Computed values

formula  symmetry  method  field gradient Vzz (Ca) [×10²¹ V/m²]  field gradient's asymmetry (Ca)  quadrupole coupling size (Ca) [MHz]  highest NQR line (Ca) [MHz]
Ag3Mg9Ca  C2/m  r2SCAN  -0.56  0.18  0.549  0.117